Calculated properties

indium neptunium bromide InNpBr$_4$ [C2/c, no. 15] by r2SCAN+rVV10 shifted to the HSE06 gap => photon energy at which the direct absorption coefficient reaches 1 μm⁻¹ 3.35 eV, theoretical optical absorption onset relative to E$_g$ 0.13 eV, photon energy at which the direct absorption coefficient reaches 10 μm⁻¹ 4.18 eV, absorption coefficient at 589 nm from direct transitions 0.00 per μm, η$_{max}$ of an ideal 0.5 μm thick solar cell (direct transitions only) 1.7 %
InTa(PO4)2(SO4) [Cc], F on O's site, site 4a at 0.49 0.4 0.68, in the growth that favours it most by r2SCAN with HSE06 band edges (remark: further charges may be stable) => formation energy in the +1 charge state with the Fermi level at the valence band maximum -2.41 eV, formation energy in the 0 charge state with the Fermi level at the valence band maximum 1.23 eV, formation energy in the -1 charge state with the Fermi level at the valence band maximum 6.59 eV
lanthanum tin sulfide La$_3$SnS$_6$ [Cm, no. 8] by an optimally tuned hybrid (PBE-based) => tuned percentage of short-range HF exchange 30.0 %, ⟨r²⟩ − ⟨r⟩² of the Wannier function used for tuning 2.70 Å²
Ta3NbAsP3 [Cm] by DFT-r2SCAN => volume per atom 16 Å^3/atom
calcium cerium thorium arsenide Ca$_3$CeTh$_2$As$_6$ [C2/m, no. 12] by r2SCAN+rVV10 => occupation n_5d per Ce atom 2.2, occupation n_4f per Ce atom 1.0, centroid of the occupied Ce 4f PDOS (E$_{VBM}$ = 0) -0.57 eV, occupation n_6d per Th atom 2.5, occupation n_5f per Th atom 0.5, centroid of the occupied Th 5f PDOS (E$_{VBM}$ = 0) -0.88 eV
Y3GeC [Pm-3m] by PET-OMat-S (machine-learned potential) => volume per atom 22 Å^3/atom
lanthanum bismuth telluride La$_{10}$Bi$_3$Te$_3$ [P-62m, no. 189] by r2SCAN+rVV10 => L* 63, CIELAB a* (+ red, − green) 10, b* -3, C*$_{ab}$ 11
SrLaCu2Si2 [P-3m1] by DFT-r2SCAN => unscreened free-carrier plasma energy ħω_p 3.43 eV, lowest bare plasma energy over all polarisations 0.48 eV, energy of the lowest-lying plasmon 12.92 eV, −ε$_1$/ε$_2$ at 633 nm 0.15, solar absorptance of an opaque sample 47 %, visible light transmittance of a 10 nm film 47 %
Im-3m Na(100) on P42/mnm MgF2(100), fit 4 by r2SCAN+rVV10 (remark: this method failed a lab check: work of separation) => work of separation W$_{sep}$ 0.324 J m⁻²
praseodymium copper antimonide Pr$_3$Cu$_3$Sb$_4$ [I-43d, no. 220] by DFT-r2SCAN => magnitude of C$_Q$(Sb) 236 MHz, highest zero-field quadrupole resonance frequency of the Sb nuclei 70.8 MHz
SnHg$_2$SiP$_4$ [I-4, no. 82] by DFT-r2SCAN => K$_0$ 74 GPa
MgTa$_2$O$_6$ (magnesium tantalate) [Pbcn, no. 60] by DFT-r2SCAN => effective mass of holes in the c direction 3.4 m_0, hole eff. mass (b direction) 4.0 m_0, hole effective mass along a 8.6 m_0
Mg2AuInS4 [I-42m] by DFT-r2SCAN => Kurtz–Perry effective second-harmonic generation coefficient d$_{KP}$ 0.97 pm/V, maximum SHG coefficient d for parallel pump and harmonic polarizations 1.32 pm/V, nonlinear optical Miller delta δ$_M$ 0.010 pm/V
nickel rhodium selenide NiRh$_2$Se$_2$ [Ibam, no. 72] by DFT-r2SCAN => real permittivity ε′ at 633 nm -3.4, imaginary part of the dielectric function at 633 nm 28
Ag$_2$KAsO$_4$ [I-42m, no. 121] by r2SCAN + SOC => r2SCAN+SOC band gap 0.64 eV
barium yttrium scandium sulfide Ba$_3$YScS$_6$ [R-3c, no. 167] by r2SCAN+rVV10 => occupation n_5p per Ba atom 6.0, centroid of the occupied Ba 5p PDOS (E$_{VBM}$ = 0) -11.75 eV, occupation n_4d per Y atom 1.8, occupation n_3d per Sc atom 1.7, occupation n_3p per S atom 5.1, centroid of the occupied S 3p PDOS (E$_{VBM}$ = 0) -1.47 eV
calcium tin oxide CaSn$_2$O$_4$ [Imma, no. 74] by DFT-HSE06 => theoretical smallest direct gap 2.63 eV, theoretical E$_{gap}$ with SO coupling 2.22 eV
Cd$_2$SO$_6$H$_2$ [C2/c, no. 15] by DFT-r2SCAN => frequency of the highest polar LO mode 3674 1/cm
Zn-Ni-Cu compound ZnNi$_2$Cu$_3$ [P6/mmm, no. 191] by DFT-HSE06 (remark: without LO-TO splitting) => ω$_{max}$(Γ) 376 1/cm
RbNdTe4 [P4/nbm] by r2SCAN+rVV10 => one-dimensional rms displacement of Rb atoms at 0 K 0.056 Å, one-dimensional rms displacement of Nd atoms at 0 K 0.038 Å, one-dimensional rms displacement of Te atoms at 0 K 0.042 Å
Ba-Ag compound BaAg$_3$ [R-3m, no. 166] by DFT-r2SCAN => modulus of rigidity 17.5 GPa, Young's modulus E 46.1 GPa, Poisson ratio (ν) 0.32, mass density 6.99 g/cm^3, bulk modulus 40.7 GPa, elastic anisotropy index Aᵁ 1.5
Si(100) with a RbTbS$_2$(10-11) overlayer by r2SCAN+rVV10 with HSE06 band edges (remark: 4f levels left out) => valence-band edge of the film above that of the substrate -1.72 eV, conduction-band edge of the film above that of the substrate 0.293 eV
sodium indium tin telluride NaInSnTe$_4$ [I-4, no. 82] by DFT-PBEsol => volume per atom 36 Å^3/atom
potassium cadmium telluride K$_2$CdTe$_2$ [Ibam, no. 72] by r2SCAN+rVV10 => ΔE(VB1–VB2) 0.00 eV
Heusler InPd$_2$Mn, -1.5% biaxial strain in the (001) plane by DFT-r2SCAN => volume per atom 16 Å^3/atom
V3Zn6Al2Ga [C2/m], at 2 GPa by DFT-r2SCAN (remark: without LO-TO splitting) => ω$_{max}$(Γ) 364 1/cm
lutetium scandium oxide Lu$_{15}$ScO$_{24}$ [C2, no. 5] by DFT-r2SCAN (remark: signs depend on the cell's orientation) => e$_{14}$ -0.02 C/m², e$_{16}$ 0.00 C/m², e$_{21}$ -0.03 C/m², e$_{22}$ -0.04 C/m², e$_{23}$ -0.06 C/m², e$_{25}$ 0.00 C/m²
barium calcium aluminum arsenide Ba$_2$CaAl$_2$As$_4$ [C2/m, no. 12] by r2SCAN+rVV10 => Ba rms displacement from equilibrium along a, ⟨u_a²⟩^(1/2), at 298 K 0.106 Å, RMS atomic displacement (Ba, b axis, 298 K) 0.106 Å, rms thermal displacement of Ba atoms parallel to c at 298 K 0.110 Å, Ca rms displacement from equilibrium along a, ⟨u_a²⟩^(1/2), at 298 K 0.102 Å, RMS atomic displacement (Ca, b axis, 298 K) 0.094 Å, rms thermal displacement of Ca atoms parallel to c at 298 K 0.096 Å
ScSb$_3$S$_6$ [P2$_1$/m, no. 11] by r2SCAN+rVV10 => E$_{hull}$ 50 meV atom⁻¹, cohesive energy per atom 3.85 eV atom⁻¹, mass density 4.28 g/cm^3, formation energy E$_f$ calculated with spin–orbit coupling (SOC) -0.736 eV atom⁻¹
melt-quenched amorphous InGaZnO$_4$, C interstitial, mean over sites by DFT-HSE06 (remark: this method failed its lab check; a learned potential made the glass; only 1 of 6 sites gave a value) => effective correlation energy U_eff at q = +1 -0.92 eV, effective correlation energy U_eff at q = 0 1.20 eV, effective correlation energy U_eff at q = -1 -0.33 eV, effective correlation energy U_eff at q = -2 1.07 eV
cerium tungsten oxide Ce$_2$W$_3$O$_{12}$ [C2/c, no. 15] by DFT-HSE06 => theoretical bandgap 3.1 eV
Cu-Pt-Al compound CuPtAl$_3$ [P2/c, no. 13], 2 + 2 superlattice by DFT-r2SCAN => volume per atom 15 Å^3/atom